DFT results

[PET-OMAD-S (machine-learned potential)] CdSiN₂ [R3m]: conventional cell volume (hexagonal axes, Z = 3) = 144.6 Å³
[r2SCAN+rVV10] Tl₄Y₇UCl₂₈ [P1]: conventional cell volume = 1082 Å³, number of atoms in the cell = 40
[GGA-PBEsol] Rb2K2Al3GaH16 [C2/m]: conventional cell volume = 568.4 Å³, number of atoms in the cell = 48
[r²SCAN] Ir₂MgGa [Fm-3m]: conventional cell volume = 224.8 Å³, number of formula units Z = 4
[r2SCAN+U] NiIr2O6 [P42/mnm]: conventional cell volume (Z = 2) = 186.7 Å³
[GGA-PBE] Sr₂TiSnO₆ [C2/m]: conventional cell volume = 259.7 Å³, number of atoms in the cell = 20
[GGA-PBE] hexagonal sodium bismuthide [P6₃/mmc]: conventional cell volume (Z = 2) = 253.3 Å³
[PET-OMat-S (machine-learned potential)] SrCaMgAsSb [Cmc21]: conventional cell volume (Z = 4) = 598.9 Å³
[r²SCAN] SnPb₅SeTe₅ [Cm]: conventional cell volume = 806.9 Å³, number of atoms in the cell = 24
[r2SCAN+rVV10] Sc₃AsO₆ [Pbca]: conventional cell volume = 985.6 Å³, number of formula units Z = 8, volume per atom = 12.32 Å³
[HSE] Lu₃Al₇ [Cmmm]: conventional cell volume (Z = 2) = 396.9 Å³
[GGA-PBE] titanium aluminide [I4₁/amd]: conventional cell volume (8 atoms) = 131.2 Å³, volume per atom = 16.41 Å³
[r²SCAN] Fe₄Pt [I4/m]: conventional cell volume (Z = 2) = 126.1 Å³
[PBE+D3] In₂PSb [P-4m2]: conventional cell volume = 246.0 Å³, number of formula units Z = 2
[HSE] Sr₈RuIr₃ [Pm-3m]: conventional cell volume (Z = 1) = 380.0 Å³, volume per atom = 31.67 Å³
[GGA-PBE] DyCoTl [Pnma]: conventional cell volume = 252.5 Å³, number of atoms in the cell = 12
[optB88-vdW] 2H-molybdenum diselenide: conventional cell volume (Z = 2) = 126.6 Å³
[r2SCAN+U] Li₂Ni₃AsO₈ [R-3]: conventional cell volume (hexagonal axes) = 401.5 Å³, number of atoms in the cell = 42
[r²SCAN] CuNiSn [P4/nmm]: conventional cell volume = 89.97 Å³, number of formula units Z = 2
[GGA-PBEsol] In₅PBi₂Sb₂ [I-4m2]: conventional cell volume = 676.6 Å³, number of formula units Z = 2
[r²SCAN] NaCu2NbS4 [Ama2]: conventional cell volume = 766.1 Å³, number of formula units Z = 4
[r²SCAN] Al3BC3 [P63/mmc]: conventional cell volume = 159.0 Å³, number of formula units Z = 2
[r²SCAN] Na₃MoN₃ [Cc]: conventional cell volume = 842.2 Å³, number of atoms in the cell = 56, volume per atom = 15.04 Å³
[rev-vdW-DF2] InC₄Se₂F₂ [P-1]: conventional cell volume (Z = 2) = 295.9 Å³